Calculated properties

DFT-r2SCAN run on Fe4CoSi [P4/mmm] finished: distance between the nearest iron and silicon atoms = 2.41 angstrom, shortest Fe–Fe bond length = 2.45 angstrom, distance between the nearest iron and cobalt atoms = 2.46 angstrom
r2SCAN+rVV10 run on LaPbBr₅ [P2₁/m, No. 11] finished: volume = 33.5 Å³/atom
DFT-r2SCAN run on Ti₇CaNa₆Te₁₄ [P3̄, No. 147] finished: heat of formation = -1.03 eV/atom
DFT-r2SCAN run on In₃PtRhTi₃ [P6̄, No. 174] finished: heat of formation = -0.60 eV/atom
DFT-r2SCAN run on BiSn₅Mg₆ [Immm, No. 71] finished: wavelength of the dip in R(λ) = 570 nm, dip reflectivity R_dip = 66 %
PBE0 run on HfZrO4 [Pc], vacancy of O next to a vacancy of Zr, an ordered alloy (remark: v_O–v_Zr(-6) may not be converged) finished: (6-/4-) thermodynamic transition level above the valence band edge = 5.92 eV
DFT-r2SCAN run on AlInN₂ [P3m1, No. 156], (112̄0) plane strained biaxially by +1%, remaining dimensions unchanged finished: energy difference ΔE with respect to the unstrained lattice = 3.102 meV atom⁻¹, avg. in-plane stress (+ = tension) = 3.976 GPa
DFT-r2SCAN run on AlGa₂InO₆ [P1̄, No. 2] finished: ρ_calc = 5.67 g/cm^3, signed distance to the hull of all other phases (positive above) = 40 meV atom⁻¹, cohesive energy = 5.17 eV/atom
r2SCAN+rVV10 run on Sc₂Te₃(001)/La₂SiO₅(101̄) stack finished: work of separation W_sep = 1.00 J m⁻², minimum distance across the interface d_min = 2.01 angstrom, interface dipole barrier = 1.32 eV
r2SCAN + SOC run on Bi₂Te₂Se [P2₁/m, No. 11] (remark: The undoped crystal's own electrons and holes change the coefficient by 10 μV/K or more up to 10¹⁹ per cm³ at 300 K, up to 10²⁰ at 600 K and up to 10²¹ at 900 K, and the second set's often at heavier doping and lower temperature too. Those values, of which some even have their sign reversed, hang on the gap, and on giving electrons and holes the same relaxation time. r2SCAN usually makes a gap too narrow. HSE06 gives these bands a gap of 0.17 eV) finished: intrinsic Seebeck coefficient along the direction of highest electrical conductivity at 300 K = -161 μV K⁻¹, intrinsic Seebeck coefficient along the direction of highest electrical conductivity at 600 K = -205 μV K⁻¹, intrinsic Seebeck coefficient along the direction of highest electrical conductivity at 900 K = -194 μV K⁻¹, intrinsic S at T = 300 K along the principal axis with the second-largest σ = -94 μV K⁻¹, intrinsic S at T = 900 K along the principal axis with the second-largest σ = 31 μV K⁻¹
r2SCAN+rVV10 run on tetradymite (Bi₂Te₂S) [R3̄m, No. 166] finished: one-dimensional rms displacement of Bi atoms at 0 K = 0.038 angstrom, one-dimensional rms displacement of Te atoms at 0 K = 0.040 angstrom, one-dimensional rms displacement of S atoms at 0 K = 0.059 angstrom
DFT-r2SCAN run on Am₆ScO₁₂ [R3̄, No. 148] finished: N(EF) including spin-orbit coupling = 0.64 per eV per atom